First-principles data

[r2SCAN + spin-orbit coupling] monoclinic K2NaInBr4 (P2/m, monoclinic): spin-splitting energy ΔE (VB) = 0.00 meV, k-linear spin-splitting coefficient of the valence band = 0.00 eV Å, spin splitting of the conduction band = 0.00 meV, coefficient α of the linear-in-k spin splitting in the conduction band = 0.00 eV Å